DFT-r2SCAN predicts that Zn2SeS (Cm, monoclinic) has a volume of the conventional unit cell of 506.7 Å³, a number of formula units Z of 6 and a volume per atom of 21.11 Å³. DFT-PBEsol predicts that PbCaGe2O6 (Fm-3m, cubic) has a unit cell volume of 437.0 Å³, a number of formula units Z of 4 and a volume per atom of 10.92 Å³. PET-MAD-S 1.6 (machine-learned potential) gives Ra2SrCaBr8 (C2/m) a volume of the conventional unit cell (24 atoms) of 876.5 Å³. DFT-r2SCAN predicts that LuNa2F6 (P1, triclinic) has a unit cell volume (Z = 1) of 106.7 Å³. DFT-r2SCAN predicts that Al5Ru (P-62m, hexagonal) has a unit cell volume (Z = 1) of 87.72 Å³. DFT-HSE06 gives GeSe2 (I-42d, tetragonal) a unit-cell volume (Z = 4) of 344.0 Å³. PET-OMat-S (machine-learned potential) predicts that Rh3MoTi4 (P4/mmm, tetragonal) has a unit-cell volume of 121.4 Å³, a number of atoms in the cell of 8 and a volume per atom of 15.17 Å³. DFT-r2SCAN gives NH4Zr2P3O12 (R3c, rhombohedral) a cell volume (hexagonal axes) of 1609 Å³ and a number of formula units Z of 6.